Calculated properties

rock-salt TaC (Fm-3m) by r2SCAN, intrinsic part, bands filled at 300 K => r2SCAN spin Hall conductivity with spin polarization parallel to the spin current 0 ħ/e S/cm, spin Hall conductivity (r2SCAN) -251 ħ/e S/cm